Calculated properties

formula; space group; functional; net moment [μB/formula unit]
Be2TeSe; Pna21, no. 33; HSE06; 0.00